DFT (r2SCAN) run on KGd(CO₃)₂ in C2/c finished: S_vib at 50 K = 21 J/(mol K), S_vib at 100 K = 69 J/(mol K), S_vib at 200 K = 150 J/(mol K), S_vib at 298 K = 210 J/(mol K), S_vib at 600 K = 339 J/(mol K), S_vib at 1000 K = 452 J/(mol K)
r²SCAN+U run on MgFeGe₂O₆ in C2/c finished: S_vib at 50 K = 7 J/(mol K), S_vib at 100 K = 35 J/(mol K), S_vib at 200 K = 106 J/(mol K), S_vib at 298 K = 171 J/(mol K), S_vib at 600 K = 317 J/(mol K), S_vib at 1000 K = 437 J/(mol K)
r²SCAN+rVV10 run on RbGdTe₄ in P4/nbm finished: S_vib at 50 K = 58.2 J/(mol K), S_vib at 100 K = 134.4 J/(mol K), S_vib at 200 K = 229.2 J/(mol K), S_vib at 298 K = 287.4 J/(mol K), S_vib at 600 K = 390.6 J/(mol K), S_vib at 1000 K = 466.8 J/(mol K)
r²SCAN+U+rVV10 run on CsTiI₃ in C2/c finished: S_vib at 50 K = 68.5 J/(mol K), S_vib at 100 K = 134.5 J/(mol K), S_vib at 200 K = 213.5 J/(mol K), S_vib at 298 K = 262.0 J/(mol K), S_vib at 600 K = 348.0 J/(mol K), S_vib at 1000 K = 411.5 J/(mol K)